monoclinic MgZnSe2 (Cm), V_Se defect, 2a position with (x, y, z) = (0.93, 0, 0.32) by DD-RSH-CAM -> (+2/0) level relative to the valence band maximum 2.25 eV, (+2/0) level's depth below the conduction band minimum 1.52 eV, acceptor ionization energy (0/-1) 3.38 eV, (0/-1) level's depth below the conduction band minimum 0.40 eV, (-1/-2) level relative to the valence band maximum 3.50 eV, (-1/-2) level's depth below the conduction band minimum 0.28 eV
alpha-quartz SiO2 (P3221), C on Si's site next to N on O's site by PBE0 (remark: C_Si–N_O(+2) has rearranged away from the named sites; the host may rearrange around C_Si–N_O(+1)) -> (+2/+1) level relative to the valence band maximum 1.26 eV
triclinic Ru3Al2Si3 (P-1), H_i defect by r2SCAN with HSE06 band edges -> (+1/0) level relative to the valence band maximum 0.60 eV, donor ionization energy (+1/0) 0.00 eV
rhombohedral LiSbF6 (R-3), H_i defect by DFT-HSE06 -> (+1/0) level relative to the valence band maximum 5.94 eV, donor ionization energy (+1/0) 1.83 eV, acceptor ionization energy (0/-1) 6.29 eV, (0/-1) level's depth below the conduction band minimum 1.47 eV
polar orthorhombic HfO2 (Pca21), Cd_Hf defect by r2SCAN with HSE06 band edges (remark: further charges may be stable) -> (-1/-2) level relative to the valence band maximum 1.17 eV, (-1/-2) level's depth below the conduction band minimum 4.91 eV
α-Bi2O3 (P21/c), O_i defect by r2SCAN with HSE06 band edges -> (+2/0) level relative to the valence band maximum 0.91 eV, (+2/0) level's depth below the conduction band minimum 2.46 eV, (0/-2) level relative to the valence band maximum 1.13 eV, (0/-2) level's depth below the conduction band minimum 2.24 eV
beta-Ga2O3, Mg_Ga defect by PBE0 -> (+1/0) level relative to the valence band maximum 0.77 eV, acceptor ionization energy (0/-1) 1.18 eV [experiment: Ga2O3 (β, C2/m): defect level above the valence band = 1.05 eV (for Mg, acceptor, peak specific to Mg doping, approximate, PICTS)]
non-crystalline Sr20Ti20O60 (at.%), Cu_i defect, averaged over sites by DFT-HSE06 (remark: this method failed its lab check; a learned potential made the glass) -> (+3/+2) level relative to the valence band maximum 0.55 eV, (+3/+2) level's depth below the conduction band minimum 4.25 eV, (+2/+1) level relative to the valence band maximum 2.03 eV, (+2/+1) level's depth below the conduction band minimum 2.77 eV